{"formula": "CrF₆ (chromium(VI) fluoride)", "sg": "R3̄", "xc": "r2SCAN+rVV10", "hull distance [meV per atom]": 0.0, "atomisation energy per atom [eV atom⁻¹]": 3.47, "calculated density [g cm⁻³]": 3.27}